Simulation summary

According to DFT (r2SCAN), orthorhombic InBiEu2O7 (Imma) has a 300 K effective density of valence-band states NV of 1.7e+20 cm^-3, an energy separation to the next valence band of the same spin of 0.00 eV and a separation of the valence-band edges of the two spin channels of 0.09 eV.
At the r2SCAN with HSE06 band edges level, the N(O) defect in triclinic ordered Ga1.75Al0.25O3 (P-1) (Wyckoff position 2i (0.29, 0.06, 0.28), at the chemical potential limit that most favours the defect) shows an E_f(q = +1, EF = E_VBM) of 1.77 eV, an E_f(q = 0, EF = E_VBM) of 2.93 eV and an E_f(q = -1, EF = E_VBM) of 4.79 eV.
At the DFT (r2SCAN) level, Si on Hf's site next to Sr on Hf's site in HfZrO4 (Pc) (an ordered alloy) (remark: the host may rearrange around Si_Hf–Sr_Hf(0)) shows a (-2/0) defect level above the top of the valence band of 0.79 eV.
At the DFT (r2SCAN) level, NaGaH3BP2O10 (C2/c) shows a bulk modulus K of 71 GPa.
At the DFT (r2SCAN) level, FeNiSi (P-62m) shows a total magnetic moment per atom of 0.00 μB per atom.
According to SevenNet-l3i5 (machine-learned potential), trigonal Au6Ca2Sb (P-3m1) has a bulk modulus K of 72 GPa.
At the DFT (r2SCAN) level, monoclinic Ga3AlP2Sb2 (C2) (biaxially strained by -1% in the (100) plane) shows a calculated bandgap of 1.32 eV.
According to r2SCAN+rVV10, the Pt(111) (Fm-3m)/WN(0001) (P-6m2) interface, fit 2 has an ideal work of separation of 6.78 J/m², a minimum interfacial distance of 2.64 Å and a work function of Pt minus that of WN of 0.504 eV.
At the DFT (r2SCAN) level, tetragonal TaZr5Si4 (P4/m) shows an interband ε2 at 0.5 eV of 45, an interband ε2 at 0.75 eV of 31, an interband ε2 at 1 eV of 26, an interband ε2 at 1.25 eV of 23, an interband ε2 at 1.5 eV of 23 and an interband ε2 at 2 eV of 18.
According to r2SCAN+U, orthorhombic NpCoPb2O8 (Cmmm) has an atomic volume of 13.5 A^3/atom.
At the r2SCAN shifted to the HSE06 gap+SOC level, triclinic Rb2BiCl5O20 (P-1) shows a refractive index in the long-wavelength limit of 1.64, a high-frequency dielectric constant of 2.70, a refractive index at 589 nm of 1.66, a double refraction at long wavelengths of 0.031, a birefringence (λ = 589 nm) of 0.033 and an Abbe value of 45.
At the HSE06+SOC level, electrons in YAl3C3 (P63/mmc) shows a thermopower S with 1e+18 carriers/cm³ at 900 K of -232 uV/K, a thermopower S with 1e+19 carriers/cm³ at 900 K of -400 uV/K, a thermopower S with 1e+20 carriers/cm³ at 900 K of -232 uV/K and a thermopower S with 1e+21 carriers/cm³ at 900 K of -84 uV/K.
According to DFT (r2SCAN), tetragonal Pd2CaGeSi (P4/nmm) has a DOS at the Fermi level of 0.45 per eV per atom.
At the r2SCAN+rVV10 level, monoclinic ULiI4 (C2/m) shows a calculated Eg (direct) of 0.96 eV and a calculated Eg^SOC of 0.74 eV.
According to r2SCAN+rVV10 with HSE06 band edges, C2/m CuAl(001) on Fm-3m CsH(100) (remark: this method failed a lab check: a barrier's change between two metals on one substrate) has a φBn of 0.88 eV and a φBp of 2.34 eV.
According to r2SCAN+rVV10, the Al(100) (Fm-3m)/Y3GaO6(110) (Cmc21) interface (remark: this method failed a lab check: work of separation) has an ideal work of separation of 1.08 J/m².